Calculations on monoclinic Cd2SiP4O14 [C2/c] with r²SCAN yield a bulk modulus of 51 GPa.

Calculations on tetragonal silver(I,III) oxide with r²SCAN yield a bulk modulus of 82 GPa.